First-principles data

- Pm-3m NbIr3(110) on Cmm2 V2MoO8(010): r²SCAN+rVV10 shortest interatomic distance across the interface 2.10 Å, interface dipole Δ -2.04 eV